At the hybrid DFT (HSE06) level, Sn2Co4Mn3 (space group P-3m1) (remark: doubtful) shows a volume of the conventional unit cell (9 atoms) of 133.8 Å³ and a volume per atom of 14.87 Å³.
At the DFT (r2SCAN) level, Bi3N5 (space group Imm2) shows a cell volume V (Z = 2) of 240.7 Å³.
At the MACE-MPA-0 (machine-learned potential) level, SnGdN (space group P4/nmm) shows a cell volume of 133.8 Å³ and a number of formula units Z of 2.
According to DFT (PBE), MoTiC (space group I-4m2) has a conventional cell volume (Z = 4) of 156.2 Å³ and a volume per atom of 13.01 Å³.
According to MACE-MPA-0 (machine-learned potential), Nb2TaGe6 (space group C222) has a cell volume of 292.9 Å³ and a number of formula units Z of 2.
At the DFT (PBEsol) level, Al3Ga2N5 (space group I4/mmm) shows a unit cell volume (20 atoms) of 175.1 Å³ and a volume per atom of 8.756 Å³.
According to DFT-LDA, TiZnCu2S4 (space group I-42m) has a unit cell volume (16 atoms) of 284.5 Å³ and a volume per atom of 17.78 Å³.
At the DFT (r2SCAN) level, LuZrSb (space group I4/mmm) shows a volume of the conventional unit cell of 292.3 Å³ and a number of atoms in the cell of 12.
According to DFT (PBE), In2AgCdMg12 (space group I4/mmm) has a cell volume V (32 atoms) of 705.7 Å³.
At the r2SCAN+SOC level, Ag2Ru4WTa (space group C2/m) shows a unit cell volume (Z = 2) of 238.5 Å³ and a volume per atom of 14.91 Å³.
According to PBE+D3(BJ), TaBiC2 (space group R3m) has a cell volume (hexagonal axes, 12 atoms) of 222.2 Å³.
At the SevenNet-0 (machine-learned potential) level, GeSi3O8 (space group P2/m) shows a conventional cell volume of 101.3 Å³, a number of formula units Z of 1 and a volume per atom of 8.444 Å³.